crystal  symmetry  functional  result
Pd$_{3}$SnH  Pm$\bar{3}$m  r2SCAN+rVV10  cell volume (5 atoms) 65.90 Å³
Mo$_{3}$ReTe$_{8}$  Pmm2  rVV10  cell volume (12 atoms) 318.1 Å³; volume per atom 26.51 Å³
MoReCl$_{7}$  P2$_{1}$/c  r2SCAN+U+rVV10  cell volume (36 atoms) 877.0 Å³
KNa$_{5}$O$_{2}$S  Cm  PBEsol  cell volume (Z = 2) 385.6 Å³
LuTaO4  Cmmm  MACE-MPA-0+D3(BJ) (machine-learned potential)  cell volume 153.0 Å³; number of atoms in the cell 12
Zn2Pb3S3Se2  R-3m  PET-MAD-S 1.6 (machine-learned potential)  cell volume (hexagonal axes) 694.4 Å³; number of formula units Z 3
RhRu5  P-6m2  r2SCAN  cell volume (6 atoms) 81.20 Å³; volume per atom 13.53 Å³
Sr4Bi3  I-43d  r2SCAN+rVV10  cell volume (Z = 4) 1032 Å³
ZrPt$_{2}$Se$_{6}$  P$\bar{3}$1m  r2SCAN+D3(BJ)  cell volume 215.5 Å³; number of atoms in the cell 9
ErPdSb  F$\bar{4}$3m  MS-B86bl  cell volume (Z = 4) 279.6 Å³
NbMn$_{2}$Co$_{4}$Sn$_{4}$  P4/mmm  r2SCAN  cell volume 205.7 Å³; number of formula units Z 1
SiW  P4/nmm  PBEsol  cell volume 55.62 Å³; number of atoms in the cell 4
Co6PtNi2  P-3m1  HSE06  cell volume (9 atoms) 110.5 Å³
CsN3  R-3m  PET-OMAD-S (machine-learned potential)  cell volume (hexagonal axes, Z = 3) 323.5 Å³
HgIn4Te3  P2/c  r2SCAN+rVV10  cell volume (Z = 2) 467.8 Å³
HfW$_{2}$O$_{8}$ (hafnium tungstate)  C2/c  HSEsol  cell volume 545.2 Å³; number of formula units Z 4
Ba$_{2}$LaCu$_{3}$O$_{7}$ (LaBCO)  Pmmm  r2SCAN  cell volume 179.1 Å³; number of atoms in the cell 13; volume per atom 13.78 Å³
ZrFeH$_{2}$  Cmmm  MACE-MPA-0 (machine-learned potential)  cell volume 144.5 Å³; number of formula units Z 4
GaAl2Sb3  P3m1  PBEsol  cell volume (Z = 1) 174.5 Å³
In2NP  R3m  PET-OMat-S (machine-learned potential)  cell volume (hexagonal axes, Z = 3) 252.4 Å³
ScAlN$_{2}$  P3m1  r2SCAN  cell volume (8 atoms) 98.70 Å³
SnWO5  Amm2  MACE-MPA-0 (machine-learned potential)  cell volume (Z = 2) 202.9 Å³; volume per atom 14.49 Å³
cubic SrZrO3  Pm-3m  LDA  cell volume 68.69 Å³; number of atoms in the cell 5; volume per atom 13.74 Å³
2H-NaTaS$_{2}$  -  r2SCAN  cell volume 141.2 Å³; number of atoms in the cell 8
Sr5Sb3  P63/mcm  PBE  cell volume 593.8 Å³; number of formula units Z 2
Mn$_{4}$AlSnGe  P4/nmm  r2SCAN  cell volume (14 atoms) 222.3 Å³
Cu$_{2}$HgSiSSe$_{3}$  Cm  LDA  cell volume 332.1 Å³; number of formula units Z 2
LaCo2BSi  I4mm  PET-OMat-S (machine-learned potential)  cell volume 149.6 Å³; number of atoms in the cell 10
Cu$_{2}$WO$_{6}$  P4$_{2}$/mnm  r2SCAN  cell volume 183.6 Å³; number of formula units Z 2
Ga$_{2}$NAs  P3m1  PBE+D3  cell volume (Z = 1) 68.51 Å³
In$_{2}$Al$_{2}$PAs$_{3}$  Cmm2  r2SCAN  cell volume 396.9 Å³; number of formula units Z 2
Y$_{3}$Pd$_{2}$Zn$_{2}$Si$_{4}$  C2/m  r2SCAN  cell volume (22 atoms) 392.0 Å³